Calculated properties

In the lab, K3Sb (Fm-3m) shows a band gap of 1.4 eV (cubic, p-type photocathode). With DFT-PBEsol, we obtain for cubic K3Sb (Fm-3m) a calculated band gap of 0.8 eV. Calculations on NaLiTe (P-6m2) with DFT-HSE06 yield a calculated band gap of 2.0 eV.